Computed values

Compound, Space group, Functional, Remark, Result
Mn5Ni8Sn3, R-3m, r²SCAN+rVV10, -, "volume of the unit cell (hexagonal axes, 48 atoms) 634.1 Å³"
Mo4S7Te, R3m, HSE06 hybrid DFT, -, "unit-cell volume (hexagonal axes, 36 atoms) 681.6 Å³"
BeB2ON2, Cmc2_1, r2SCAN meta-GGA, -, volume of the conventional unit cell (Z = 4) 150.5 Å³
PbSO4, I41/a, GGA-PBEsol, -, unit cell volume (24 atoms) 315.1 Å³
ZnInAlSe4, I-4, PET-OMAD-S (machine-learned potential), -, conventional cell volume 353.2 Å³; number of formula units Z 2
InAlSi, F-43m, GGA-PBEsol, -, unit cell volume (Z = 4) 258.8 Å³; volume per atom 21.57 Å³
Ca4MnFeN4, Cm, r2SCAN meta-GGA, not the ground state; doubtful, unit cell volume (20 atoms) 310.4 Å³; volume per atom 15.52 Å³
Nb4ReZnSi9, C2, r2SCAN meta-GGA, -, unit cell volume (90 atoms) 1288 Å³
NaLiSc2O4, R-3m, r2SCAN meta-GGA, -, "volume of the unit cell (hexagonal axes, 24 atoms) 261.1 Å³"
Fe2AlSi, P4/mmm, GGA-PBEsol, -, unit-cell volume 43.12 Å³; number of formula units Z 1
Ba3Dy4O9, R3, r2SCAN meta-GGA, -, conventional cell volume (hexagonal axes) 816.0 Å³; number of formula units Z 3
LaIr5Si2, Immm, r2SCAN meta-GGA, -, unit cell volume 260.0 Å³; number of atoms in the cell 16; volume per atom 16.25 Å³
SmRh2Pt, R-3m, r2SCAN meta-GGA, -, unit cell volume (hexagonal axes) 641.2 Å³; number of atoms in the cell 36; volume per atom 17.81 Å³
Rb2(BF4)(HF2), R3m, r²SCAN+rVV10, -, unit cell volume (hexagonal axes) 507.3 Å³; number of formula units Z 3
NaPbTiRuO6, Cm, r²SCAN+rVV10, -, cell volume V (Z = 2) 230.8 Å³
Fe2CoPt6Ni3, C2/m, optPBE-vdW, -, cell volume 331.9 Å³; number of formula units Z 2
Ir4As4TeSe3, R3, PET-OMAD-S (machine-learned potential), -, volume of the unit cell (hexagonal axes) 650.8 Å³; number of atoms in the cell 36
Ga5AlN2As4, P3m1, HISS, -, unit cell volume 221.1 Å³; number of atoms in the cell 12; volume per atom 18.43 Å³
WMo4S5Se5, Cm, rev-vdW-DF2, -, unit cell volume (30 atoms) 577.1 Å³
Pt10In2AsP, Pmmm, PET-OMat-S (machine-learned potential), -, unit cell volume 230.9 Å³; number of formula units Z 1
Sr2Pd4SnSb3, P-4m2, r2SCAN meta-GGA, -, unit cell volume (10 atoms) 233.0 Å³
ZrTiNi2Ge2, R3m, HISS, -, "cell volume (hexagonal axes, 18 atoms) 278.7 Å³"
RbAgHgSe2, I-4m2, PET-OMAD-S (machine-learned potential), -, unit cell volume 263.8 Å³; number of atoms in the cell 10
SnGe, F-43m, revPBE, -, conventional cell volume 250.8 Å³; number of formula units Z 4